Calculated properties

At the HSEsol+SOC level, zirconium(IV) nitride (Zr3N4) [Pnma, no. 62] shows a volume of the conventional unit cell of 336.7 Å³ and a number of formula units Z of 4.